First-principles data

Task: estimate the PBEsol result for Ru$_6$ZnGaSn$_4$ (P6/mmm).
Answer: cell volume 222.5 Å³ and number of formula units Z 1

Q: What does r²SCAN give for Tl2In3Re5O20 (C2/m)?
A: The cell volume (120 atoms) is 2130 Å³.

Q: What does PBEsol give for Pb3ZrTi2O9 (Cm)?
A: The cell volume (Z = 2) is 393.6 Å³ and the volume per atom is 13.12 Å³.

Task: estimate the r²SCAN result for Y4Ge2N (I4/mmm).
Answer: cell volume 319.5 Å³, number of formula units Z 2 and volume per atom 22.82 Å³

Q: What does MACE-MPA-0+D3(BJ) (machine-learned potential) give for HfZr$_2$Pt$_4$Bi$_4$ (Ama2)?
A: The cell volume is 1073 Å³ and the number of formula units Z is 4.

Q: What does r²SCAN+rVV10 give for Ra$_2$CdO$_3$ (Pnma)?
A: The cell volume is 467.5 Å³ and the number of atoms in the cell is 24.

Q: What does rVV10 give for MnAs$_2$F$_{12}$ (P-1)?
A: The cell volume (Z = 1) is 193.5 Å³ and the volume per atom is 12.90 Å³.

Task: estimate the PET-OMAD-S (machine-learned potential) result for W$_2$Rh$_2$C (R-3m).
Answer: cell volume (hexagonal axes, Z = 3) 192.3 Å³

Q: What does r²SCAN+rVV10 give for RbCeTe2 (R-3m)?
A: The cell volume (hexagonal axes) is 476.9 Å³ and the number of formula units Z is 3.

Q: What does PBEsol give for BaMoF$_6$ (R-3m)?
A: The cell volume (hexagonal axes, 24 atoms) is 353.6 Å³.

Task: estimate the HSE06 result for BeCdO2 (Pmc21).
Answer: cell volume 85.37 Å³, number of formula units Z 2 and volume per atom 10.67 Å³

Q: What does PBEsol give for SrPdIn4 (P21/m) (remark: doubtful: it relaxed to a cell whose proportions differ from the given one's by over 8%)?
A: The cell volume is 287.8 Å³ and the number of atoms in the cell is 12.

Task: estimate the CHGNet 0.3.0 (machine-learned potential) result for hcp Ta (P6$_3$/mmc) (remark: doubtful: it relaxed to a cell whose proportions differ from the given one's by over 8%).
Answer: cell volume (2 atoms) 37.58 Å³

Task: estimate the r²SCAN result for Li$_2$AcBSeS$_3$ (Cm).
Answer: cell volume 315.1 Å³ and number of atoms in the cell 16

Q: What does LDA give for In$_6$GaPAs$_6$ (Imm2)?
A: The cell volume (Z = 2) is 740.3 Å³ and the volume per atom is 26.44 Å³.

Task: estimate the r²SCAN+U result for K$_3$Mn$_2$F$_7$ (I4/mmm).
Answer: cell volume (24 atoms) 377.5 Å³

Q: What does r²SCAN give for Ta$_4$N$_5$ (I4/m)?
A: The cell volume is 200.9 Å³ and the number of formula units Z is 2.

Task: estimate the rev-vdW-DF2 result for Ni$_5$AlS$_2$ (I4/mmm).
Answer: cell volume (16 atoms) 216.6 Å³

Task: estimate the r²SCAN result for MnFe5PtNi (Amm2).
Answer: cell volume 200.1 Å³ and number of atoms in the cell 16

Q: What does r²SCAN+SOC give for WPt$_5$ (P-62m)?
A: The cell volume (Z = 1) is 91.47 Å³ and the volume per atom is 15.25 Å³.

Task: estimate the AM05 result for SnNb$_2$O$_6$ (C2/c).
Answer: cell volume 468.4 Å³ and number of atoms in the cell 36

Task: estimate the AM05 result for YIr$_3$Si$_2$ (P6/mmm).
Answer: cell volume (6 atoms) 95.34 Å³

Q: What does MS2 give for CsK$_3$Au$_4$ (Im-3m)?
A: The cell volume is 521.5 Å³ and the number of formula units Z is 2.

Task: estimate the r²SCAN result for Li$_2$CoGe (F-43m).
Answer: cell volume (Z = 4) 205.8 Å³